Simulation summary

optB86b-vdW gives intermetallic Ru4Ni2Al3Ga3 [I4/mmm, tetragonal] (remark: doubtful: it includes the strain energy of another functional's geometry) a Ru2NiAl3–Ru2NiGa3 mixing energy (P4/mmm endmembers as reference) of 1.003 meV/atom.